Simulation summary

Compound & Symmetry & System & Functional & Result \\
\hline
B2MoV2 & P4/mbm & - & DFT-r2SCAN & distance between nearest boron atoms 1.81 Å; minimum V–B interatomic distance 2.29 Å; minimum Mo–B interatomic distance 2.37 Å \\
C13H13N3O3 & P21 & - & r2SCAN+rVV10 & energy above the convex hull 210 meV per atom; cohesive energy E_c 5.01 eV/atom; ρ_calc 1.50 g/cc \\
PdRhTi4 & P4/mmm & ε_biax = -2% in the (001) plane & PET-OMat-S (machine-learned potential) & cell volume per atom 15.7 Å3/atom \\
HfN6Zr4(130) surface & Cmcm & - & DFT-r2SCAN & vacuum work function 2.35 eV \\
Fe3O8Sr2Y & P4/mmm & 300 K & r2SCAN+U & median phonon mean free path for heat conduction 16 nm; median group velocity v_g of the heat carriers 3.3 km/s; median τ_ph (heat carriers) 4.6 ps \\
AgCsI3Tl & P2_1/m & - & r2SCAN+rVV10 & energy above the convex hull 36 meV per atom; cohesive energy E_c 2.68 eV/atom; ρ_calc 5.35 g/cc; energy of formation including the spin-orbit interaction -0.871 eV/atom \\
Co5NiRh4 & P-6m2 & uniaxial strain ε = +3% along [11-20] & BEEF-vdW & electronic density of states near the Fermi level (within about 0.2 eV) 1.287 states/eV per atom; spin polarization P close to the Fermi level -13.75 %; highest spin magnetic moment among all atomic sites 1.791 μ_B \\
CaMg3Sn2 & C2/m & - & DFT-r2SCAN & unscreened Drude plasma frequency ħω_p 2.35 eV; minimum Drude plasma frequency over polarization directions 1.90 eV; lowest bulk plasmon energy 11.95 eV; absorptance averaged over the solar spectrum in the opaque limit 45 %; VLT (10 nm film) 15 %; hyperbolic spectral bandwidth Δ(ħω) 0.00 eV \\